First-principles data

Calculations on a free-standing 2D crystal of SnPt2O6 (C2/m) (1 monolayer) with rVV10 yield a cleaving energy of 0.5 J m⁻².